Simulation summary

compound & symmetry & theory & magnetic moment [μB/formula unit] \\
\hline
LaHI$_2$ & P6$_3$/mmc & r2SCAN+rVV10 & 0.00 \\